Within r²SCAN, tetragonal La-Ta-Ir compound LaTa2Ir2 (space group I4/mmm) is found to have a shear modulus of 59.3 GPa, a Young's modulus of 158 GPa, a Poisson ratio of 0.33, a density of 13.8 g/cm³, a hydrostatic bulk modulus of 158 GPa and a universal anisotropy index of 0.14.
Within r2SCAN+rVV10, 3R-NbSe2 (space group R3m) is found to have a shear modulus of 26.6 GPa, a Young's modulus of 66.7 GPa, a Poisson ratio of 0.25, a density of 6.17 g/cm³, a hydrostatic bulk modulus of 36.2 GPa and a universal anisotropy index of 3.4. When NbSe2 (P63/mmc) is measured, the density is 6.3 g/cm³ and the bulk modulus is 41 GPa.
Within r²SCAN, cubic manganese iron antimonide MnFeSb (space group F-43m) is found to have a shear modulus of 50 GPa and a Young's modulus of 126 GPa.
AgMgScF6 (space group P-31c) was studied in r²SCAN, where its shear modulus equals 16.5 GPa, its Young's modulus equals 44.9 GPa, its Poisson ratio equals 0.36, its density equals 3.83 g/cm³, its hydrostatic bulk modulus equals 43.0 GPa and its universal anisotropy index equals 1.5.